formula  space group  theory  result
Ge2Sb2Se5  Cm, No. 8  WC  unit cell volume 469.9 Å³; number of formula units Z 2
CuCdAlS3  Cm  r²SCAN  cell volume V 245.5 Å³; number of formula units Z 2